r2SCAN run on Y4NiB14 in P4/mnc finished: unscreened free-carrier plasma energy ħω_p = 2.42 eV, lowest bare plasma energy over all polarisations = 2.18 eV, energy of the lowest plasmon mode = 18.88 eV, fraction of incident sunlight absorbed by an opaque specimen = 50 %, visible light transmittance of a 10 nm film = 40 %, width of the photon-energy range with hyperbolic dispersion = 0.00 eV
r²SCAN+U run on LuNi0.25Mn0.75O3 in P21/c, random alloy finished: E_form = -2.91 eV per atom
r2SCAN run on IrPTe in P213 (remark: signs depend on the cell's orientation) finished: piezoelectric constant e14 = 0.17 C/m²
r2SCAN run on AlCoRuHf in Imm2 finished: Voigt–Reuss–Hill shear modulus = 119.1 GPa, isotropic Young's modulus in the Voigt–Reuss–Hill (VRH) scheme = 298.9 GPa, Poisson's ratio (Hill) = 0.255, speed of sound (longitudinal, polycrystalline) = 5.835 km/s, transverse sound velocity v_t of the polycrystalline aggregate = 3.347 km/s, elastic Debye temperature θ_D = 456.4 K
r2SCAN run on ZrNi2Ge in Cmcm finished: average volume per atom = 14.2 Å³/atom
r2SCAN run on RbGe3NbO9 in P-6c2 (remark: signs depend on the cell's orientation) finished: EO coefficient r22 = -0.89 pm/V
PBEsol run on orthorhombic RuB2, (110) surface plane, film thickness 9.7 Å finished: surface energy γ = 2.39 J/m2
r2SCAN run on Y2IrAgAl4 in Amm2 finished: optical absorption per unit volume of a small spherical particle in water between 400 and 700 nm = 17 μm²/μm³, optical absorption per unit volume of a small spherical particle in water between 700 and 1350 nm = 5.2 μm²/μm³
r2SCAN run on AlTi2HfB in P4/mmm, keeping the HfTi2InB lattice finished: mean NN distance = 2.375 Å, ⟨d_NN⟩ (Al site, 12-fold coordination) = 3.122 Å
r²SCAN with HSE06 band edges run on CuLaS2 in P21/c, copper antisite on the lanthanum site (CuLa), at the chemical potential limit most favorable to the defect finished: E_f(q = -1, E_F = E_VBM) = 2.11 eV, E_f(q = -2, E_F = E_VBM) = 3.12 eV, E_f(q = -4, E_F = E_VBM) = 8.05 eV
r²SCAN+rVV10 run on HgSe in Pmmn finished: shortest Hg–Se bond length = 2.61 Å
r2SCAN run on Ba5GeN2 in P21/m (remark: the magnetic order is undecided) finished: maximum local moment m_max = 0.03 μB, saturation magnetisation μ_0M_s = 0.02 T, magnitude of the spin polarization at the Fermi level = 4 %
r²SCAN+rVV10 run on AuRb4HBr2 in P2/m finished: shortest Rb–H bond length = 3.21 Å, shortest Rb–Br bond length = 3.34 Å, shortest Rb–Au bond length = 3.36 Å
r²SCAN+rVV10 run on Ir (001)/La2O3 (0001) interface (remark: this method failed a lab check: a work of adhesion's change between two substrates) finished: work of separation = 1.65 J/m2, interfacial work of adhesion (bounded above by 2γ of the metal) = 1.65 J/m2, contact angle (CA) = 122 deg
r2SCAN run on ScRu2RhC in P4/mmm finished: interband part of Im ε(ω) at a photon energy of 3 eV = 27, interband part of Im ε(ω) at a photon energy of 5 eV = 9.1
PBEsol, with the gap widened to HSE06's run on SrCsBr3 in Pnma, carriers: electrons finished: high-frequency dielectric constant with the band gap corrected to the HSE06 value = 2.6, static dielectric constant with the band gap corrected to the HSE06 value = 9.3
PBEsol+DMFT run on NaCrSe2 in P-3m1, neutral Se vacancy, 36-atom cell finished: largest long-lived d-shell local moment in the paramagnetic state = 3.793 μB, largest instantaneous d-shell magnetic moment = 3.929 μB
r²SCAN+rVV10 run on C8H4F4N2O in P-1 finished: electric field gradient (EFG) V_zz at oxygen nuclei = 11.3 ×10²¹ V/m², quadrupole asymmetry parameter for oxygen = 0.94, absolute value of eQV_zz/h at the oxygen nucleus = 7.01 MHz, highest O NQR frequency = 1.87 MHz
HSE06 run on AgKTe in P4/nmm finished: ρ_calc = 4.905 g/cm³, mean NN distance = 3.144 Å, cell length a = 4.828 Å, unit-cell edge length c = 7.975 Å, ⟨d_NN⟩ (K site, 9-fold coordination) = 3.570 Å
EAM (force field) run on PtNi in R-3m, +2.25% (10-10) biaxial strain, out-of-plane dimension fixed (remark: without LO-TO splitting) finished: highest phonon wavenumber at q = 0 (without LO–TO splitting) = 230 cm⁻¹
r2SCAN run on Ga4CdP4S in R3m finished: bulk modulus = 81.5 GPa
r²SCAN+rVV10 run on 1T-MoS2 in P-3m1 finished: absolute value of eQV_zz/h at the sulfur nucleus = 6.96 MHz, highest S NQR frequency = 3.48 MHz
r²SCAN+rVV10 run on P63mc GaN(0001)A on P-3m1 HfS2(0001) finished: work of separation = 1.10 J/m2, minimum interfacial distance = 1.68 Å, potential step due to the interface dipole = -0.601 eV
r²SCAN+rVV10 shifted to the HSE06 gap run on PaTl2Cl6 in P21/c finished: threshold energy for direct absorption of 1 per micrometer = 4.15 eV, calculated energy difference ΔE (absorption onset minus band gap) = 0.84 eV, threshold energy for direct absorption of 10 per micrometer = 6.68 eV, direct contribution to the absorption coefficient at 589 nm = 0.00 per μm, photovoltaic efficiency limit of a 0.5 μm film from direct optical transitions = 0.3 %